First-principles data

RbHg3 (space group #166) by r²SCAN → cell volume (hexagonal axes, 36 atoms) 1188 Å³
Nb7Ge3 (space group #11) by r²SCAN → cell volume 1378 Å³, number of atoms in the cell 80
BiSb3Se2Te4 (space group #6) by SevenNet-0 (machine-learned potential) → unit cell volume 324.8 Å³, number of formula units Z 1
CuBiPCl (space group #156) by PBE+D3(BJ) → cell volume V 100.8 Å³, number of atoms in the cell 4, volume per atom 25.19 Å³